Calculated properties

At the r²SCAN level, Y3IrPt2Sn3 in P-62m shows an elastic tensor component C11 of 199 GPa, an elastic tensor component C12 of 74.0 GPa, an elastic tensor component C13 of 102 GPa, an elastic tensor component C33 of 152 GPa and an elastic tensor component C44 of 63.6 GPa.

At the r²SCAN level, monoclinic AuRhSe₄ in P2/m, No. 10 shows an elastic tensor component C46 of -10.1 GPa.

At the r2SCAN+U level, monoclinic NaFeF₄ in P2₁/c, No. 14 (remark: elastically unstable) shows an elastic tensor component C46 of -2.7 GPa.

At the r²SCAN level, orthorhombic Ca₂NiCoN₂ in Pmmm, No. 47 shows an elastic tensor component C44 of 44.9 GPa, an elastic tensor component C55 of 42.6 GPa and an elastic tensor component C66 of 35.7 GPa.

At the r²SCAN level, monoclinic Sc₂InSi in P2₁/m, No. 11 shows an elastic tensor component C11 of 159 GPa, an elastic tensor component C12 of 42.7 GPa, an elastic tensor component C13 of 47.8 GPa, an elastic tensor component C22 of 150 GPa, an elastic tensor component C23 of 67.5 GPa and an elastic tensor component C33 of 119 GPa.

According to r2SCAN+rVV10, triclinic Ca(BC₄N₄)₂·3H₂O in P-1, No. 2 has an elastic tensor component C44 of 9.3 GPa, an elastic tensor component C55 of 8.8 GPa, an elastic tensor component C66 of 8.5 GPa, an elastic tensor component C14 of 0.7 GPa, an elastic tensor component C15 of -4.8 GPa and an elastic tensor component C16 of -1.8 GPa.

At the r²SCAN level, AgGa2Al9 in P4/mmm (remark: elastically unstable) shows an elastic tensor component C11 of 113 GPa, an elastic tensor component C12 of 43.5 GPa, an elastic tensor component C13 of 68.1 GPa, an elastic tensor component C33 of 157 GPa, an elastic tensor component C44 of 24.8 GPa and an elastic tensor component C66 of -38.6 GPa.

According to r2SCAN+rVV10, monoclinic ScNbS₄ in C2/m, No. 12 has an elastic tensor component C11 of 44.2 GPa, an elastic tensor component C12 of 10.5 GPa, an elastic tensor component C13 of 30.8 GPa, an elastic tensor component C22 of 137 GPa, an elastic tensor component C23 of 26.3 GPa and an elastic tensor component C33 of 93.0 GPa.

According to r²SCAN, orthorhombic CaFeIr in Imma, No. 74 has an elastic tensor component C11 of 162 GPa, an elastic tensor component C12 of 69.8 GPa, an elastic tensor component C13 of 96.6 GPa, an elastic tensor component C22 of 214 GPa, an elastic tensor component C23 of 88.3 GPa and an elastic tensor component C33 of 190 GPa.

According to r²SCAN, rhombohedral Ba₆Pd₂AgAu in R3, No. 146 has an elastic tensor component C15 of -0.3 GPa.

At the r²SCAN level, triclinic Sr₂AgIrO₆ in P-1, No. 2 shows an elastic tensor component C44 of 41.3 GPa, an elastic tensor component C55 of 37.4 GPa, an elastic tensor component C66 of 23.8 GPa, an elastic tensor component C14 of -5.3 GPa, an elastic tensor component C15 of -11.6 GPa and an elastic tensor component C16 of -6.4 GPa.

According to r2SCAN+rVV10, triclinic C₂H₁₂F₆N₂O₆P₂U₂ in P-1, No. 2 has an elastic tensor component C11 of 63.8 GPa, an elastic tensor component C12 of 32.9 GPa, an elastic tensor component C13 of 26.3 GPa, an elastic tensor component C22 of 89.3 GPa, an elastic tensor component C23 of 32.9 GPa and an elastic tensor component C33 of 45.6 GPa.

At the r²SCAN level, monoclinic BaPt₂S₄ in P2₁/m, No. 11 shows an elastic tensor component C44 of 16.2 GPa, an elastic tensor component C55 of 23.5 GPa, an elastic tensor component C66 of 32.1 GPa, an elastic tensor component C15 of -10.1 GPa, an elastic tensor component C25 of -13.0 GPa and an elastic tensor component C35 of 0.7 GPa.

At the r²SCAN level, hexagonal ScRh₃B₄ in P6₃/m, No. 176 shows an elastic tensor component C11 of 368 GPa, an elastic tensor component C12 of 142 GPa, an elastic tensor component C13 of 186 GPa, an elastic tensor component C33 of 408 GPa and an elastic tensor component C44 of 123 GPa.

At the r²SCAN level, Y2IrGeSi in C2/m shows an elastic tensor component C44 of 76.3 GPa, an elastic tensor component C55 of 61.9 GPa, an elastic tensor component C66 of 86.8 GPa, an elastic tensor component C15 of -6.7 GPa, an elastic tensor component C25 of -0.3 GPa and an elastic tensor component C35 of 9.4 GPa.

According to r²SCAN, monoclinic La₄NiAg in P2₁/m, No. 11 has an elastic tensor component C46 of -3.0 GPa.